ZnPtZrSc [Pmmm] by r2SCAN => energy above hull (E_hull) 71 meV atom⁻¹, crystal binding energy relative to isolated atoms 4.99 eV atom⁻¹, density of states at the Fermi level 0.55 per eV per atom, unrenormalized Sommerfeld coefficient γ0 5.20 mJ/(mol K²), calculated density 9.02 g cm⁻³, formation energy with SOC -0.763 eV atom⁻¹
Ir4RhCa2B4 [Fmmm] by r2SCAN => energy above hull (E_hull) 31 meV atom⁻¹, crystal binding energy relative to isolated atoms 6.42 eV atom⁻¹, density of states at the Fermi level 0.38 per eV per atom, unrenormalized Sommerfeld coefficient γ0 9.9 mJ/(mol K²), calculated density 10.88 g cm⁻³, formation energy with SOC -0.687 eV atom⁻¹
Ca8NiCu2 [C2/m] by r2SCAN+rVV10 => energy above hull (E_hull) 94 meV atom⁻¹, crystal binding energy relative to isolated atoms 2.76 eV atom⁻¹, density of states at the Fermi level 0.74 per eV per atom, unrenormalized Sommerfeld coefficient γ0 19.1 mJ/(mol K²), calculated density 2.30 g cm⁻³
In3Y9C2 [P-3m1] by r2SCAN => energy above hull (E_hull) 1 meV atom⁻¹, crystal binding energy relative to isolated atoms 4.85 eV atom⁻¹, density of states at the Fermi level 0.49 per eV per atom, unrenormalized Sommerfeld coefficient γ0 16.1 mJ/(mol K²), calculated density 5.47 g cm⁻³
AlCu3La4 [Pmm2] by r2SCAN => energy above hull (E_hull) 59 meV atom⁻¹, crystal binding energy relative to isolated atoms 4.05 eV atom⁻¹, density of states at the Fermi level 0.93 per eV per atom, unrenormalized Sommerfeld coefficient γ0 17.52 mJ/(mol K²), calculated density 6.17 g cm⁻³
Pt4LaSi [Cmcm] by r2SCAN => energy above hull (E_hull) 121 meV atom⁻¹, crystal binding energy relative to isolated atoms 6.17 eV atom⁻¹, density of states at the Fermi level 0.33 per eV per atom, unrenormalized Sommerfeld coefficient γ0 4.68 mJ/(mol K²), calculated density 14.85 g cm⁻³, formation energy with SOC -0.907 eV atom⁻¹
SnVTi [I4/mmm] by r2SCAN => energy above hull (E_hull) 110 meV atom⁻¹, crystal binding energy relative to isolated atoms 4.43 eV atom⁻¹, density of states at the Fermi level 0.50 per eV per atom, unrenormalized Sommerfeld coefficient γ0 3.54 mJ/(mol K²), calculated density 6.64 g cm⁻³, formation energy with SOC -0.227 eV atom⁻¹
In4Sr9N [I4/m] by r2SCAN => energy above hull (E_hull) 26 meV atom⁻¹, crystal binding energy relative to isolated atoms 2.67 eV atom⁻¹, density of states at the Fermi level 0.82 per eV per atom, unrenormalized Sommerfeld coefficient γ0 27.0 mJ/(mol K²), calculated density 4.12 g cm⁻³
ScHfFeRh [P4mm] by r2SCAN => energy above hull (E_hull) 86 meV atom⁻¹, crystal binding energy relative to isolated atoms 5.67 eV atom⁻¹, density of states at the Fermi level 0.28 per eV per atom, unrenormalized Sommerfeld coefficient γ0 2.64 mJ/(mol K²), calculated density 9.86 g cm⁻³, formation energy with SOC -0.552 eV atom⁻¹
AuPd2Fe2 [C2/m] by r2SCAN => energy above hull (E_hull) 43 meV atom⁻¹, crystal binding energy relative to isolated atoms 4.28 eV atom⁻¹, density of states at the Fermi level 0.50 per eV per atom, unrenormalized Sommerfeld coefficient γ0 5.85 mJ/(mol K²), calculated density 11.88 g cm⁻³, formation energy with SOC -0.093 eV atom⁻¹
Au2ScY [P4/mmm] by r2SCAN => energy above hull (E_hull) 28 meV atom⁻¹, crystal binding energy relative to isolated atoms 4.63 eV atom⁻¹, density of states at the Fermi level 0.60 per eV per atom, unrenormalized Sommerfeld coefficient γ0 5.64 mJ/(mol K²), calculated density 10.37 g cm⁻³, formation energy with SOC -0.915 eV atom⁻¹
Am2Nb2O7 [Cmc21] by r2SCAN => energy above hull (E_hull) 8 meV atom⁻¹, crystal binding energy relative to isolated atoms 6.47 eV atom⁻¹, density of states at the Fermi level 0.52 per eV per atom, unrenormalized Sommerfeld coefficient γ0 13.5 mJ/(mol K²), calculated density 8.65 g cm⁻³, formation energy with SOC -3.069 eV atom⁻¹
Zn2AgSr2 [C2/m] by r2SCAN => energy above hull (E_hull) 27 meV atom⁻¹, crystal binding energy relative to isolated atoms 2.12 eV atom⁻¹, density of states at the Fermi level 0.63 per eV per atom, unrenormalized Sommerfeld coefficient γ0 7.40 mJ/(mol K²), calculated density 4.90 g cm⁻³
Ta5Ba3O15 [P4/mbm] by r2SCAN => energy above hull (E_hull) 0.0 meV atom⁻¹, crystal binding energy relative to isolated atoms 7.11 eV atom⁻¹, density of states at the Fermi level 0.10 per eV per atom, unrenormalized Sommerfeld coefficient γ0 5.8 mJ/(mol K²), calculated density 8.13 g cm⁻³, formation energy with SOC -3.264 eV atom⁻¹
GaPd2LaGe [P4/nmm] by r2SCAN => energy above hull (E_hull) 0.0 meV atom⁻¹, crystal binding energy relative to isolated atoms 4.66 eV atom⁻¹, density of states at the Fermi level 0.67 per eV per atom, unrenormalized Sommerfeld coefficient γ0 7.85 mJ/(mol K²), calculated density 8.42 g cm⁻³
NiRhCm2O6 [P21/c] by r2SCAN+U => energy above hull (E_hull) 0.0 meV atom⁻¹, density of states at the Fermi level 0.46 per eV per atom, unrenormalized Sommerfeld coefficient γ0 1.31 ×10⁻⁴ k_B/K per atom, calculated density 10.56 g cm⁻³, net magnetic moment 15 μB per formula unit, formation energy with SOC -2.392 eV atom⁻¹